{"compound": "Ag₂CdGeS₄", "space_group": "I4̄2m", "system": "conduction electrons", "method": "r²SCAN + spin-orbit coupling", "Seebeck coefficient α for a doping density of 1e+18/cm³ at 600 K [μV/K]": -357, "Seebeck coefficient α for a doping density of 1e+19/cm³ at 600 K [μV/K]": -174, "Seebeck coefficient α for a doping density of 1e+20/cm³ at 600 K [μV/K]": -58}
{"compound": "BiCu2AlS4", "space_group": "I-42m", "method": "DFT (r2SCAN)", "V_zz at the Bi nucleus [×10²¹ V/m²]": 20.9, "asymmetry parameter of the electric field gradient at Bi": 0.00, "size of the Bi NMR quadrupolar coupling C_Q [MHz]": 213, "highest NQR transition frequency for Bi [MHz]": 35.5, "V_zz at the Cu nucleus [×10²¹ V/m²]": 0.42, "asymmetry parameter of the electric field gradient at Cu": 0.00}
{"compound": "CeCu₂NpO₂S₂", "space_group": "P4mm", "method": "r²SCAN shifted to the HSE06 gap", "n_⊥c (λ = 589 nm)": 2.77, "index of refraction for c-polarized light (589 nm)": 2.60}
{"compound": "intermetallic Y₃Rh₂Au₃", "system": "thin film exposing the (101̄0) face, thickness t ≈ 12 Å (ordered-cell indices)", "method": "hybrid DFT (HSE06)", "electronic DOS in a window of about ±0.2 eV centered on the Fermi energy [states/eV per atom]": 0.337}
{"compound": "Hg₃ZnS₂Te₂", "space_group": "P3m1", "system": "(0001) in-plane biaxial strain of +1.2%", "method": "vdW-DF2", "mean atomic volume [Å^3/atom]": 33.3}
{"compound": "BaScCo₄P₄ (barium scandium cobalt phosphide)", "space_group": "P4/mmm", "method": "DFT (r2SCAN)", "volume-normalised absorption cross-section of a small spherical particle in water over 400–700 nm [μm²/μm³]": 20, "volume-normalised absorption cross-section of a small spherical particle in water over 700–1350 nm [μm²/μm³]": 8.1}
{"compound": "RaCu2O3", "space_group": "Cmmm", "method": "r²SCAN+U", "shear modulus [GPa]": 43, "elastic modulus (E) [GPa]": 111}
{"compound": "Cu₂PbSeTe₂", "space_group": "Cmc2₁", "method": "DFT-PBEsol", "mean atomic volume [Å^3/atom]": 27.3}
{"compound": "SrPtV2O8", "space_group": "P-3m1", "method": "DFT (r2SCAN)", "Pugh ratio (K/G)": 4.07, "longitudinal wave velocity [km/s]": 4.82, "v_t [km/s]": 2.07, "average sound speed v_avg [km/s]": 2.34, "θ_Debye [K]": 284, "minimum lattice thermal conductivity [W/m-K]": 0.83}
{"compound": "KUWO₆ (potassium uranium tungsten oxide)", "space_group": "Imma", "method": "r²SCAN+U shifted to the HSE06 gap", "theoretical E_onset − E_g [eV]": 1.56, "direct absorption edge (α = 10 μm⁻¹) [eV]": 4.26, "α_direct at λ = 589 nm [per μm]": 0.00, "ideal solar cell efficiency η (thickness L = 0.5 μm, direct absorption) [%]": 0.5}
{"compound": "Y2Se2S", "space_group": "Cmcm", "method": "DFT (r2SCAN)", "CBM effective mass [m_0]": 0.58}
{"compound": "wurtzite aluminium antimonide", "method": "r²SCAN+rVV10 shifted to the HSE06 gap", "theoretical E_onset − E_g [eV]": 0.79, "direct absorption edge (α = 10 μm⁻¹) [eV]": 2.84, "α_direct at λ = 589 nm [per μm]": 0.050, "ideal solar cell efficiency η (thickness L = 0.5 μm, direct absorption) [%]": 9.5}
{"compound": "Mn2Pd3Ge", "space_group": "C2/m", "method": "DFT (r2SCAN)", "3d-projected electron count per Mn site in the occupied bands": 5.4, "band center ε_3d − E_F of occupied Mn states [eV]": -3.57, "4d-projected electron count per Pd site in the occupied bands": 9.4, "band center ε_4d − E_F of occupied Pd states [eV]": -3.63, "4s-projected electron count per Ge site in the occupied bands": 1.5, "band center ε_4s − E_F of occupied Ge states [eV]": -9.29}
{"compound": "2H-moly disulfide", "system": "vacancy-H pair (v_Mo–Hᵢ)", "method": "DFT (r2SCAN)", "remark": "v_Mo–H_i(-3) may not be converged", "E_bind (v_Mo²⁻ + Hᵢ⁻ -> (v_Mo-Hᵢ)³⁻, energy released on pairing) [eV]": 1.79}
{"compound": "(010) Ba₂LaGeSe₅ surface", "space_group": "Cmc2₁", "system": "Se-terminated, with Se beneath", "method": "r²SCAN+rVV10", "isotropic surface stress f (tensile positive) [N/m]": -0.2}
{"compound": "tetragonal zinc tin phosphide (110) on cubic gallium arsenide (110)", "method": "r²SCAN+rVV10", "remark": "not checked against measurements", "valence-band offset (film minus the substrate) [eV]": -0.26, "conduction-band offset (film minus the substrate) [eV]": 0.10, "experiment": "the interface of GaAs with ZnSnP2: valence band offset 0.13 eV (GaAs's edge is the higher, staggered gaps), conduction band offset 0.03 eV (GaAs's edge is the higher, staggered gaps)"}